Computed values

compound, symmetry, theory, formation energy [eV/atom]
Ba5AlIr2O11, Pnma, r2SCAN meta-GGA, -2.41